Simulation summary

formula & space group & theory & remark & result \\
\hline
trigonal Zr$_{2}$MgS$_{3}$ & P-3m1, #164 & r²SCAN & - & unit cell volume (6 atoms) 109.0 Å³ \\
rhombohedral GaIn$_{2}$Y$_{2}$N$_{5}$ & R-3m, #166 & GGA-PBEsol & - & unit cell volume (hexagonal axes) 377.8 Å³; number of formula units Z 3 \\
tetragonal MoTiN$_{2}$ & P4/mmm, #123 & r²SCAN & - & unit cell volume 39.48 Å³; number of atoms in the cell 4; volume per atom 9.870 Å³ \\
tetragonal Al$_{3}$Ni$_{2}$W & P4/mmm, #123 & GGA-PBEsol & - & unit cell volume (Z = 1) 76.96 Å³; volume per atom 12.83 Å³ \\
monoclinic NaAsS$_{2}$ & P2$_{1}$/c, #14 & BLYP & it relaxed far from the starting structure & unit cell volume 429.8 Å³; number of atoms in the cell 16 \\
tetragonal CdCu$_{2}$Sr$_{2}$O$_{2}$Se$_{2}$ & I4/mmm, #139 & GGA-PBEsol & - & unit cell volume 317.6 Å³; number of formula units Z 2; volume per atom 17.64 Å³ \\
tetragonal ordered Zn$_{0.5}$Hg$_{0.5}$S & P-4m2, #115 & GGA-PBE & - & unit cell volume 93.43 Å³; number of atoms in the cell 4 \\
tetragonal PdNiCo$_{4}$Y$_{6}$ & I4/mmm, #139 & GGA-PBEsol & - & unit cell volume (24 atoms) 444.9 Å³ \\
HfAg3C & Pm-3m & r²SCAN & - & unit cell volume (5 atoms) 81.17 Å³ \\
orthorhombic Ru$_{2}$YBP & Cmcm, #63 & optPBE-vdW & - & unit cell volume (Z = 4) 306.3 Å³ \\
tetragonal Al$_{3}$W$_{8}$B & P422, #89 & LDA & - & unit cell volume 170.0 Å³; number of atoms in the cell 12; volume per atom 14.17 Å³ \\
triclinic Co$_{7}$K$_{5}$O$_{12}$ & P1, #1 & r2SCAN+U & - & unit cell volume 351.1 Å³; number of atoms in the cell 24; volume per atom 14.63 Å³ \\
monoclinic Be$_{2}$Ge$_{2}$PBiAs$_{2}$ & C2, #5 & r2SCAN+D3(BJ) & - & unit cell volume (Z = 2) 329.4 Å³ \\
cubic Co$_{4}$NiCu & F-43m, #216 & GGA-PBEsol & - & unit cell volume 269.7 Å³; number of formula units Z 4 \\
NaPt8 & P-3m1 & GGA-PBEsol & - & unit cell volume (Z = 4) 541.1 Å³ \\
1T-SnSe2 & P-3m1 & rev-vdW-DF2 & - & unit cell volume (3 atoms) 78.81 Å³ \\
trigonal In$_{3}$Sb$_{2}$As & P3m1, #156 & PET-OMAD-S+D3(BJ) (machine-learned potential) & - & unit cell volume 187.9 Å³; number of formula units Z 1; volume per atom 31.31 Å³ \\
trigonal Ga$_{3}$Mg$_{2}$Y & P-3m1, #164 & r²SCAN & - & unit cell volume 120.1 Å³; number of atoms in the cell 6; volume per atom 20.01 Å³ \\
rhombohedral Sn$_{4}$Cu$_{2}$Ag & R-3m, #166 & r²SCAN & - & unit cell volume (hexagonal axes) 448.4 Å³; number of atoms in the cell 21 \\
tetragonal VHf$_{4}$CN$_{4}$ & I4mm, #107 & MACE-MPA-0 (machine-learned potential) & - & unit cell volume (20 atoms) 227.3 Å³ \\
orthorhombic ordered Mg$_{0.4}$Cd$_{0.2}$Hg$_{0.4}$Te & F222, #22 & GGA-PBEsol & - & unit cell volume (40 atoms) 1358 Å³ \\
TaW & Cmmm & PET-MAD-S 1.6 (machine-learned potential) & - & unit cell volume 67.45 Å³; number of atoms in the cell 4 \\
monoclinic In$_{4}$Ga$_{4}$Sr$_{3}$Ba & Pm, #6 & HSE & - & unit cell volume 330.4 Å³; number of formula units Z 1 \\
hexagonal gallium monosulfide & - & BEEF-vdW & - & unit cell volume 190.7 Å³; number of formula units Z 4; volume per atom 23.84 Å³ \\
rhombohedral LiGeP & R3m, #160 & r2SCAN+D3(BJ) & - & unit cell volume (hexagonal axes) 166.4 Å³; number of atoms in the cell 9 \\
trigonal Al$_{2}$FeZr$_{4}$O & P-3m1, #164 & r²SCAN & - & unit cell volume (Z = 1) 138.7 Å³ \\
triclinic AuSi$_{7}$P$_{16}$O$_{56}$ & P-1, #2 & r²SCAN & - & unit cell volume (Z = 1) 935.2 Å³ \\
TiSn3SSe7 & Pm & rev-vdW-DF2 & - & unit cell volume 296.8 Å³; number of atoms in the cell 12 \\
rhombohedral ZnRbSeH & R-3m, #166 & LDA & - & unit cell volume (hexagonal axes, 24 atoms) 508.4 Å³ \\
tetragonal AuPt$_{3}$ & P4/mmm, #123 & EAM (force field) & - & unit cell volume 62.52 Å³; number of formula units Z 1 \\
alpha-germanium(II) telluride & R3m, #160 & r²SCAN & - & unit cell volume (hexagonal axes, Z = 3) 167.2 Å³; volume per atom 27.86 Å³ \\
hexagonal Ga$_{2}$Pt$_{3}$Sr & P6/mmm, #191 & LDA & - & unit cell volume (Z = 1) 106.4 Å³ \\